DFT results

intermetallic Mg₁₅Sn (P6̄m2) by r²SCAN → incompressibility 41 GPa
magnesium indium titanium sulfide Mg₂In₃TiS₈ (R3̄m) by r²SCAN → incompressibility 75 GPa
A15 Ti₃Ir by PBEsol → incompressibility 179 GPa
strontium cobalt oxide Sr₂Co₂O₅ (Cm) by r²SCAN+U → incompressibility 78 GPa
titanium vanadium antimonide Ti₆VSb₂ (P6̄2m) by r²SCAN → incompressibility 114 GPa
MgGa₆SiO₁₂ (R3̄) by r²SCAN → incompressibility 208 GPa
WMoCSi (Pmm2) by PET-MAD-S 1.6 (machine-learned potential) → incompressibility 261 GPa
intermetallic Sc₃Cu₂Ga (P3̄m1) by r²SCAN → incompressibility 92 GPa